Calculated properties

crystal & space group & theory & result \\
\hline
Ge$_{3}$Se$_{5}$O & P1, #1 & DFT (PBEsol) & unit cell volume (9 atoms) 219.3 Å³; volume per atom 24.37 Å³ \\
AgGaS2 & R3m & PET-MAD-S 1.6 (machine-learned potential) & unit cell volume (hexagonal axes, Z = 3) 228.1 Å³ \\
K$_{2}$Ti$_{3}$F$_{10}$ & I4/mmm, #139 & r2SCAN+U & unit cell volume 402.6 Å³; number of atoms in the cell 30; volume per atom 13.42 Å³ \\
stannite-type Cu$_{2}$CdSiTe$_{4}$ & - & PET-OMAD-S (machine-learned potential) & unit cell volume (Z = 2) 439.3 Å³ \\
Tl3SbSe3 & R3m & DFT (PBEsol) & unit cell volume (hexagonal axes) 609.5 Å³; number of atoms in the cell 21; volume per atom 29.02 Å³ \\
AlSnTe$_{2}$ & P4/mmm, #123 & PET-OMat-S (machine-learned potential) & unit cell volume 117.6 Å³; number of formula units Z 1 \\
BiTeF & P6$_{3}$mc, #186 & PET-MAD-S 1.6 (machine-learned potential) & unit cell volume (Z = 2) 167.9 Å³ \\
hexagonal BaCl$_{2}$ & - & PBE+D3 & unit cell volume (9 atoms) 271.9 Å³; volume per atom 30.21 Å³ \\
ZrVN2 & P-6m2 & AM05 & unit cell volume 40.05 Å³; number of formula units Z 1; volume per atom 10.01 Å³ \\
YZrNi$_{4}$Al$_{2}$ & P-6m2, #187 & HSE12s+SOC & unit cell volume (Z = 1) 122.2 Å³; volume per atom 15.28 Å³ \\
LaCoGe$_{3}$ & I4mm, #107 & AM05 & unit cell volume (Z = 2) 180.3 Å³ \\
NaLiClBr & Pmm2 & DFT (r2SCAN) & unit cell volume (4 atoms) 108.1 Å³ \\
MoSiC$_{2}$ & R3m, #160 & DFT (r2SCAN) & unit cell volume (hexagonal axes, 12 atoms) 124.2 Å³; volume per atom 10.35 Å³ \\
PtCu & C2/m & DFT (r2SCAN) & unit cell volume (8 atoms) 109.2 Å³ \\
Hf$_{3}$Ge$_{3}$N$_{8}$ & R-3m, #166 & DFT (r2SCAN) & unit cell volume (hexagonal axes, 42 atoms) 489.9 Å³ \\
KPrMo$_{2}$O$_{8}$ & I-4, #82 & DFT (r2SCAN) & unit cell volume (24 atoms) 349.2 Å³ \\